{"compound": "Mg2Pt9Au", "space_group": "P4/mmm, #123", "method": "r2SCAN", "avg. Im ε_inter for λ from 800 to 2500 nm": 60}
{"compound": "Fm-3m YSb(100) on Pm-3m Fe4N(100)", "method": "r2SCAN+rVV10", "ideal work of separation (W_sep) [J/m2]": 2.26, "minimum distance across the interface d_min [Å]": 2.55, "V_CPD [eV]": -0.0283}